Sc6CP2 in P21/c by PBEsol -> K0 89 GPa
zincblende CuI by SCAN -> K0 43 GPa; vs expt.: bulk modulus = 35.5 GPa
orthorhombic WSi2 in Cccm by r²SCAN -> K0 235 GPa; vs expt.: WSi2 (I4/mmm): bulk modulus = 222 GPa
GaTaO4 in C2/m by r²SCAN -> K0 198 GPa
cubic Cu3CdTi4O12 in Im-3 by r²SCAN -> K0 232 GPa
orthorhombic Y5Au2Si2 in Cmce by r²SCAN -> K0 80 GPa
Mg2ZrRh in P4mm by r²SCAN -> K0 68 GPa
orthorhombic Sr2HfS4 in Pbca by r2SCAN+rVV10 -> K0 64 GPa